DFT results

Hf3N4 [C2/m], Al substituting for Hf, 4i site at (0.23, 0, 0.73) by HSE06 → (3+/1-) transition level above the valence band 0.70 eV, (3+/1-) transition level below the conduction band 1.19 eV
PbTe(111) (Fm-3m) on CdTe(111)B (F-43m), fit 3 by r²SCAN+rVV10 → interface separation work (W_sep) 0.76 J m⁻², shortest interfacial contact distance 2.77 Å, dipole-induced energy shift at the interface -0.79 eV
Ni3Zn2Ge [P-3m1] by r2SCAN → electron occupation of the 3d subshell per nickel atom 9.0, E_F-referenced center of mass of the occupied Ni 3d partial DOS -2.04 eV, electron occupation of the 3d subshell per zinc atom 10, E_F-referenced center of mass of the occupied Zn 3d partial DOS -7.68 eV, electron occupation of the 4s subshell per germanium atom 1.5, E_F-referenced center of mass of the occupied Ge 4s partial DOS -9.98 eV
RbPbAsO4 [P21/m] by r2SCAN → ΔH_f -1.62 eV/atom